| Compound | Space group | Functional | Result |
|---|---|---|---|
| Sb<sub>3</sub>TeSe<sub>2</sub> | P-3m1, #164 | r²SCAN+D4, with independent particles | extinction coefficient k of the film at 193 nm 1.49; film refractive index at 193 nm 0.92 |
| Sc<sub>3</sub>SnB | Pm-3m, #221 | r²SCAN+rVV10, with independent particles | extinction coefficient k of the film at 193 nm 1.96; film refractive index at 193 nm 1.05; film thickness required to reach an optical density of 3 at 193 nm 57 nm |